Calculated properties

Compound, Symmetry, System, Method, Remark, Result
C36H26Cl2N2O8, P-1, -, r2SCAN+rVV10, -, E_above_hull 240 meV atom⁻¹; E_coh 5.27 eV/atom; mass density 1.57 g/cm3
Fr2VSeS2, C2/m, -, r2SCAN+rVV10, -, energy separation between the two highest valence bands 1.01 eV
Li4B9S9, #2, -, r2SCAN, -, hole mass along an axis tilted 11° from [111] 1.6 m0; hole mass along an axis tilted 6° from [01−1] 5.1 m0; hole mass along an axis tilted 12° from [1−1−1] 15 m0
amorphous Si0.77Mg0.13Al0.1O1.82, -, -, HSE06, a learned potential made the glass, calculated bandgap energy with band tails included 5.822 eV
Ba3InRhO6, #167, positive charge carriers (holes), HSE06 + spin-orbit coupling, -, (S²σ/τ)_max at T = 300 K 15 ×10¹⁰ W/(m K² s); (S²σ/τ)_max at T = 600 K 19 ×10¹⁰ W/(m K² s); (S²σ/τ)_max at T = 900 K 19 ×10¹⁰ W/(m K² s)
amorphous O0.6667Sn0.3333, -, "Mo atom occupying a Sn site, ⟨E_f⟩ over sites, E_F = 0 relative to VBM, elemental references bcc molybdenum and gray tin", r2SCAN, the same calculation in HSE06 failed its lab check; a learned potential made the glass; only 1 of 6 sites gave a value, defect formation energy (q = -1) 2.07 eV
Ag8CrSn3Te4S8, #42, -, r2SCAN+rVV10, -, net spin moment 0.00 μB per atom
3C-SiC, -, C-site vacancy paired with a B atom occupying a C lattice site, r2SCAN, -, E(+1/0) - E_VBM 1.59 eV; acceptor ionization energy (0/-1) 1.76 eV
MnFe2Pt2Co, P4/mmm, -, revTPSS, doubtful: it includes the strain energy of another functional's geometry, formation energy from the elements -0.19 eV/atom
Ca6NiCu5As6(101) surface, #38, spin-restricted, r2SCAN, -, specific surface energy 0.85 J/m²
Ba3(BO3)(PO4), #186, -, r2SCAN, -, electron effective mass in the ab plane 0.66 m0; conduction-band effective mass along c 0.82 m0
LaBiOSe2, #129, O-site vacancy, r2SCAN+rVV10 with HSE06 band edges, "further charges may be stable; By its imaginary polar vibration the perfect crystal would distort at 0 K, and these numbers are for the undistorted form", E(+2/+1) - E_VBM 1.01 eV; E_CBM - E(+2/+1) 0.00 eV; E(+1/0) - E_VBM 1.01 eV; donor ionization energy (+1/0) 0.00 eV
ordered Ga0.5Al0.5Se, #62, -, DD-r2SCANH, -, calculated E_gap 2.00 eV
FeCoNi3, #63, -, r2SCAN, -, net spin moment 1.39 μB per atom
KIBr6, #2, -, HSE06, -, calculated maximum bandgap in the neighbourhood of the Fermi energy 2.733 eV; calculated HOMO-LUMO gap 2.733 eV
Ag(BF4)Cl, P4/nmm, -, r2SCAN shifted to the HSE06 gap, -, refractive index perpendicular to the c axis at 589 nm 1.54; real part of the refractive index for E ∥ c at 589 nm 0.57
Ca3Ag2Zn4, C2/m, -, r2SCAN, -, Ag 4d orbital occupancy per atom 9.9; occupied Ag 4d band center relative to the Fermi level -5.10 eV; Zn 3d orbital occupancy per atom 10; occupied Zn 3d band center relative to the Fermi level -7.41 eV
Ca6MoO8, #225, -, r2SCAN+U+rVV10, -, shear modulus μ 74 GPa; modulus of elasticity in tension 182 GPa
tetragonal Tl3PbBr5, -, -, r2SCAN+rVV10, -, "density of states effective mass for electrons 1.9 m0; effective density of states in the conduction band at 300 K 6.6e+19 cm^-3; energy separation between the two lowest conduction bands 0.04 eV; hole eff. mass 2.0 m0; m*_DOS,h 3.0 m0; effective density of states in the valence band at 300 K 1.3e+20 cm^-3"
YZr5Ru6, #65, -, r2SCAN, -, reflectance dip wavelength 480 nm; R_min at the reflectivity dip 46 %
CaZn, #62, -, r2SCAN, -, mean Ca Bader volume 17.0 Å3; mean Zn Bader volume 35.6 Å3
Sb2Se3, #14, -, r2SCAN + spin-orbit coupling, -, VB spin splitting 0.00 meV; coefficient α of the SOC-induced valence-band spin splitting 0.00 eV Å; spin-orbit-induced spin splitting in the conduction band 0.00 meV; conduction-band spin-splitting coefficient α 0.00 eV Å
AgGa5Bi, #123, -, r2SCAN, -, V/N 20.7 Å³ per atom
Ca2SiSe4, #11, constrained to the Ca2SiS4 lattice, r2SCAN, -, CBM effective mass 0.44 m0
AsSF, #11, As on the S site, r2SCAN+rVV10 with HSE06 band edges, -, unpaired-electron count n_unp at a net charge of +1 0.00; unpaired-electron count n_unp at a net charge of 0 1; unpaired-electron count n_unp at a net charge of -1 0.00
Hg2Zn4SeTe5, #156, "neutral Te-site vacancy (site 3 of 5), 36-atom host supercell", r2SCAN+D3(BJ), "doubtful: the cell, or its vacuum, may be too small for this result", calculated HOMO-LUMO gap 0.000 eV
Rb2GeS3, #12, conduction electrons, r2SCAN + spin-orbit coupling, -, thermopower at 900 K for a doping level of 1e+18 cm⁻³ -670 uV/K; thermopower at 900 K for a doping level of 1e+19 cm⁻³ -472 uV/K; thermopower at 900 K for a doping level of 1e+20 cm⁻³ -277 uV/K; thermopower at 900 K for a doping level of 1e+21 cm⁻³ -93 uV/K
Sn2HfF8, #12, (001)-plane biaxial strain: +0.75%, evGW0@r2SCAN, -, calculated E_gap 6.78 eV
β-ZnP2, #14, "Se atom occupying a P lattice site, 4e site at (0.38, 0.57, 0.72), most favorable growth conditions for the defect", r2SCAN with HSE06 band edges, -, formation energy at the VBM for charge state +1 0.91 eV; formation energy at the VBM for charge state 0 1.56 eV; formation energy at the VBM for charge state -1 2.60 eV
La3Te5, #193, -, r2SCAN+rVV10, -, real part ε_1 of the complex permittivity for 633 nm light 13; ε″(633 nm) 3.5
orthorhombic SrHfO3, #62, "Ti atom occupying a Sr lattice site, 1 out of 8", r2SCAN, -, net magnetic moment of the simulation cell (spin only) 2 μB; largest local spin magnetic moment μ_spin 1.499 μB
β-TeO3, -, (10-10)-plane biaxial strain: +0.8%, r2SCAN, without LO-TO splitting, ω_max(Γ) 837 cm⁻¹